Formula & Symmetry & Method & Result \\
\hline
Y$_{2}$Fe$_{9}$Al$_{8}$ & R$\bar{3}$m, no. 166 & DFT-r2SCAN & Y magnetic moment -0.27 μ_B \\
Co$_{3}$Ni & P6$_{3}$/mmc, no. 194 & DFT-r2SCAN & Co magnetic moment 1.94 μ_B; Ni magnetic moment 0.71 μ_B \\